First-principles data

crystal	symmetry	method	result
cubic lead titanate	Pm-3m	PBE	unit cell volume 62.41 Å³; number of atoms in the cell 5
MgZr2N3Br	P4/mmm	PET-OMAD-S (machine-learned potential)	unit cell volume (Z = 1) 98.62 Å³
ScCu2Si2	Fmmm	HSE06	unit cell volume (Z = 4) 293.4 Å³; volume per atom 14.67 Å³
NdBi2	Cmce	r2SCAN+rVV10	unit cell volume 757.9 Å³; number of formula units Z 8
Ti8Rh	I4/mmm	rVV10	unit cell volume (Z = 2) 299.7 Å³
beta-hafnium nitride bromide	-	r2SCAN+D3(BJ)	unit cell volume (hexagonal axes, Z = 6) 330.0 Å³
Ba3Sr3Pb2SiGe3	C2	PBEsol	unit cell volume (24 atoms) 776.7 Å³
La5LuF18	P1	r2SCAN	unit cell volume (24 atoms) 318.7 Å³
BaPbSn2O6	I4mm	PBEsol	unit cell volume (20 atoms) 277.5 Å³; volume per atom 13.88 Å³
NiCoVS4	Imma	r2SCAN	unit cell volume (Z = 4) 432.3 Å³
GaAl4P4As	I-4	PBEsol	unit cell volume 417.3 Å³; number of formula units Z 2; volume per atom 20.86 Å³
K2NiCl4	P4/mmm	r2SCAN+rVV10	unit cell volume (Z = 1) 192.4 Å³
CaBiSe3	C2/m	r2SCAN+SOC	unit cell volume (Z = 4) 629.3 Å³; volume per atom 31.47 Å³
MgTe	R-3m	vdW-DF	unit cell volume (hexagonal axes) 432.4 Å³; number of atoms in the cell 12
Na2CoMnO4	P2/m	r2SCAN	unit cell volume (8 atoms) 81.12 Å³
CuSnO3	Pnma	PBEsol	unit cell volume (Z = 4) 218.0 Å³